First-principles data

We ran DFT-r2SCAN on AcScSe2S [Cmcm, #63] and found that its unit cell volume (Z = 4) is 511.2 Å³.
When K3Y2BiO6 (potassium yttrium bismuth oxide) [C2/m, #12] is calculated with DFT-r2SCAN, the unit cell volume (Z = 2) is 394.6 Å³.